First-principles data

r²SCAN run on CLiNO in R3m finished: unit-cell volume (hexagonal axes, 12 atoms) = 129.5 Å³
PET-OMat-S (machine-learned potential) run on LaBi2FeO6 in R3 finished: unit cell volume (hexagonal axes, 30 atoms) = 461.5 Å³
RPBE run on grossular (Al₂Ca₃O₁₂Si₃) finished: unit cell volume = 1762 Å³, number of atoms in the cell = 160, volume per atom = 11.01 Å³
r²SCAN run on CaGe₂Pd₃ in P6/mmm finished: volume of the unit cell = 108.5 Å³, number of formula units Z = 1
r²SCAN run on InPt in P6₃/mmc finished: unit cell volume (Z = 2) = 81.32 Å³
r2SCAN+D3(BJ) run on Bi₂Sb₂Sc₂Te₉ in Cm finished: cell volume V = 986.9 Å³, number of formula units Z = 2, volume per atom = 32.90 Å³
SevenNet-l3i5 (machine-learned potential) run on NbO2 in I41/amd finished: unit-cell volume (Z = 4) = 150.3 Å³
r²SCAN run on Cu₄LaNi in P6̄m2 finished: unit cell volume (Z = 1) = 90.54 Å³
GGA-PBEsol run on O₆Sr₂TiV in P4/mmm finished: cell volume (10 atoms) = 114.8 Å³
Stillinger-Weber (force field) run on Hg₂S₂TeZn in Imm2 finished: unit cell volume = 312.1 Å³, number of formula units Z = 2, volume per atom = 26.01 Å³
r2SCAN+rVV10 run on As₃Au₅Ge₂ in P1 finished: unit cell volume = 819.2 Å³, number of formula units Z = 4
HSE run on O₃Pb₂ in P2₁/c finished: cell volume V (20 atoms) = 312.0 Å³
PBE+D3(BJ) run on Se₈TaZr₃ in P2/m finished: cell volume (Z = 1) = 278.6 Å³
GGA-PBE run on TmPdSn in Pnma finished: unit cell volume (12 atoms) = 261.1 Å³
r²SCAN run on AgV₃ in Cmmm finished: unit-cell volume = 114.0 Å³, number of atoms in the cell = 8
GGA-PBEsol run on AuCsSe₃ in C2/c finished: unit cell volume (20 atoms) = 603.8 Å³, volume per atom = 30.19 Å³
EAM (force field) run on Co₄NiPt in P6/mmm finished: cell volume (6 atoms) = 68.82 Å³
r²SCAN run on CuMgPt in Pnma finished: volume of the unit cell = 172.9 Å³, number of atoms in the cell = 12, volume per atom = 14.41 Å³
r²SCAN run on AgCsPaSbSe₂ in Cmcm finished: cell volume = 792.0 Å³, number of atoms in the cell = 24
revTPSS run on Hg₃PbTe₄ in P4̄3m finished: unit cell volume (Z = 1) = 310.0 Å³, volume per atom = 38.75 Å³
GGA-PBEsol run on CuS₆Y₃ in P1̄ finished: cell volume V (10 atoms) = 212.4 Å³, volume per atom = 21.24 Å³
rVV10 run on HfS₈Zr₃ in P2/m finished: cell volume V = 275.8 Å³, number of formula units Z = 1
MS1 run on C₂Nb₂Ti in Immm finished: cell volume = 128.7 Å³, number of formula units Z = 2
PBE0 run on Rb2K2BeP2 in R-3m finished: unit-cell volume (hexagonal axes) = 721.8 Å³, number of formula units Z = 3
r2SCAN+rVV10 run on SSn in P4/nmm finished: conventional cell volume (Z = 2) = 102.3 Å³
r²SCAN run on AgBi₂Pb₂Pd in F222 finished: conventional cell volume (Z = 4) = 605.8 Å³, volume per atom = 25.24 Å³
Stillinger-Weber (force field) run on ordered Cd₀.₂₅Hg₀.₅Zn₀.₂₅S in Fmm2 finished: unit-cell volume = 757.5 Å³, number of atoms in the cell = 32
GGA-PBEsol run on AgF₅ORb₂Zr in I4mm finished: volume of the conventional unit cell (Z = 2) = 361.1 Å³
r²SCAN run on Al₂BeC₂ in I4̄2d finished: unit-cell volume = 199.6 Å³, number of formula units Z = 4
HSE run on Cd4BeSeTe4 in I-4m2 finished: unit cell volume (20 atoms) = 623.9 Å³
r²SCAN run on Al₂GaSb₃ in I4̄m2 finished: unit cell volume (Z = 2) = 352.2 Å³
r²SCAN run on RbPbF3 in Pna21 finished: cell volume V = 409.2 Å³, number of formula units Z = 4, volume per atom = 20.46 Å³